Computed values

According to PBEsol, MoNbV<sub>4</sub> (space group F-43m, No. 216) has a resistivity times mean free path, ρλ (mean over directions) of 18.71 10⁻¹⁶ Ω m², a Poisson's ratio (Hill average) of 0.352, a longitudinal speed of sound in a polycrystal of 6.378 km/s, a transverse speed of sound in a polycrystal of 3.045 km/s and an elastic Debye temperature of 420.1 K.